According to r2SCAN+rVV10, harmonic, at constant volume, tetragonal BiSc2O in P4/nmm, tetragonal has a constant-volume heat capacity at 298 K (r2SCAN, harmonic approximation) of 88.8 J/(mol K).

At the r2SCAN level, tetragonal Ga4ZnPt3Sr2 in P-4m2, tetragonal shows a distance to the convex hull of 13 meV atom⁻¹, a cohesive energy of the solid of 4.16 eV atom⁻¹, a DOS(EF) of 0.46 per eV per atom, an unenhanced Sommerfeld coefficient γ of 10.8 mJ/(mol K²), a D_calc of 9.23 g/cc and an E_form (SOC) of -0.792 eV atom⁻¹.

At the PBEsol+DMFT level, tetragonal AuTiZr2 in P4/mmm, tetragonal ((100)-plane biaxial strain: -0.8%) shows a Sommerfeld coefficient γ of 10.308 mJ/(mol K²).

At the r2SCAN level, hexagonal NbSi2 shows a vibrational entropy at 100 K of 11.1 J/(mol K), a vibrational entropy at 200 K of 39.6 J/(mol K), a vibrational entropy at 298 K of 63.3 J/(mol K), a vibrational entropy at 600 K of 111.6 J/(mol K) and a vibrational entropy at 1000 K of 149.1 J/(mol K). In experiments on NbSi2 (P6222), the standard entropy is 69.873 J/(mol K) (298 K).

At the PBEsol+DMFT level, orthorhombic Ni2Co2PtHf in Imm2, orthorhombic (superlattice with a 1 + 1 repeat) shows a Sommerfeld coefficient γ of 71.22 mJ/(mol K²).

At the r2SCAN+rVV10 level, Y5ZnTe4 in I4/m shows a distance to the convex hull of 17 meV atom⁻¹, a cohesive energy of the solid of 4.70 eV atom⁻¹, a DOS(EF) of 0.32 per eV per atom, an unenhanced Sommerfeld coefficient γ of 7.6 mJ/(mol K²), a D_calc of 5.97 g/cc and an E_form (SOC) of -1.347 eV atom⁻¹.

According to r2SCAN+U, FeHfSbO6 in P42nm has a vibrational entropy at 50 K of 8.1 J/(mol K), a vibrational entropy at 100 K of 36.0 J/(mol K), a vibrational entropy at 200 K of 101.7 J/(mol K), a vibrational entropy at 298 K of 162.0 J/(mol K), a vibrational entropy at 600 K of 295.2 J/(mol K) and a vibrational entropy at 1000 K of 404.1 J/(mol K).

At the PBEsol level, tetragonal PtMoW2 in P4/mmm, tetragonal shows a minimum optical phonon frequency ω_min at the Γ point (imaginary modes negative) of 127.2 cm⁻¹, a directionally averaged linear coefficient of thermal expansion (CTE) at 300 K of 6.556 10⁻⁶/K, a Grüneisen parameter at 300 K of 2.322, a heat capacity at constant pressure (300 K) of 99.12 J/(mol K) and an entropy (298.15 K) of 147.36 J/(mol K).

According to PBEsol+DMFT, a (100) thin film of SnCo2Zr2 (≈11-Å-thick layer, indices in the ordered crystal's lattice basis) has a Sommerfeld coefficient γ of 9.285 mJ/(mol K²).

According to r2SCAN, hexagonal Sn4V6YGe2 in P6/mmm, hexagonal has a distance to the convex hull of 14 meV atom⁻¹, a cohesive energy of the solid of 4.44 eV atom⁻¹, a DOS(EF) of 0.46 per eV per atom, an unenhanced Sommerfeld coefficient γ of 14.0 mJ/(mol K²), a D_calc of 7.36 g/cc and an E_form (SOC) of -0.370 eV atom⁻¹.

According to r2SCAN, orthorhombic RhFeMg2As2 in Ibam, orthorhombic has a distance to the convex hull of 130 meV atom⁻¹, a cohesive energy of the solid of 3.70 eV atom⁻¹, a DOS(EF) of 0.27 per eV per atom, an unenhanced Sommerfeld coefficient γ of 3.84 mJ/(mol K²) and a D_calc of 5.95 g/cc.

At the r2SCAN level, tetragonal Mn2Ba3S7 in I4/mmm, tetragonal shows a distance to the convex hull of 80 meV atom⁻¹, a cohesive energy of the solid of 4.34 eV atom⁻¹, a DOS(EF) of 0.38 per eV per atom, an unenhanced Sommerfeld coefficient γ of 10.9 mJ/(mol K²) and a D_calc of 4.36 g/cc.